Formula & Space group & Case & measured & Method & Remark & Result \\
\hline
film of cobalt disilicide on silicon (111), with interfacial Ti & - & - & - & DFT (r2SCAN) & - & specific interfacial energy 0.29 J m-2 \\
Ag2PtCl6 & R-3 & - & - & r²SCAN+rVV10 & - & V/N 22.1 Å3/atom \\
PaPuMoO6 & P-31c & - & - & hybrid DFT (HSE06) & - & calculated minimum direct band gap 1.02 eV \\
Hf2Cu4ZnAl & P-3m1 & - & - & DFT (r2SCAN) & - & Al 3p orbital occupancy per atom 2.8; centroid of the occupied Al 3p PDOS (E_F = 0) -3.08 eV \\
NaTiVCl6 & C2/c & - & - & r²SCAN+U & - & minimum titanium–chlorine bond distance d_min 2.43 angstrom; minimum vanadium–chlorine bond distance d_min 2.49 angstrom; minimum sodium–chlorine bond distance d_min 2.80 angstrom \\
SrCaF4 & P4/nmm & superlattice, 2/2 stacking & - & DFT (r2SCAN) & - & V/N 14.8 Å3/atom \\
strontium hexaboride (SrB6) & Pm-3m & - & formation enthalpy = -50.4 kcal/mol (298 K) & BEEF-vdW & - & formation energy -0.47 eV/atom \\
α-aluminum oxide & - & (Hf_Al–F_O) defect complex & - & PBE0 & some electrons of F_O–Hf_Al(-3) may be the host's own; some electrons of Hf_Al(-2) may be the host's own & pairing energy ((F_O–Hf_Al)′′′ formed from F_O′ + Hf_Al′′, positive if bound) 2.71 eV \\